First-principles data

RaV2O5 in Pmmn / r2SCAN+U / electron effective mass along a: 1.1 m0
C6H20I4N2O2Pb in P2_1/c / r2SCAN+rVV10 / electron effective mass along b: 0.22 m0 / me*[001]: 0.24 m0 / effective mass of electrons normal to the (100) plane: 44 m0
Rb(O2)F2 in P-1 / r2SCAN+rVV10 / effective electron mass along a direction 3° from [010]: 19 m0
K2TeF6 in P4_2/mnm / r2SCAN / ab-plane effective electron mass: 4.2 m0 / me*[001]: 37 m0
lithium tetrahydroberyllate in I-42m / r2SCAN / ab-plane effective electron mass: 0.55 m0 / me*[001]: 0.47 m0
LaSi2P6 in Cmc2_1 / r2SCAN / me*[001]: 0.79 m0 / electron effective mass along a: 1.1 m0 / electron effective mass along b: 4.0 m0
EuH2SiO4 in I-42d / r2SCAN / ab-plane effective electron mass: 0.43 m0 / me*[001]: 0.47 m0
KCr2Cl6 in P-31m / r2SCAN+U+rVV10 / ab-plane effective electron mass: 9.5 m0 / me*[001]: 16 m0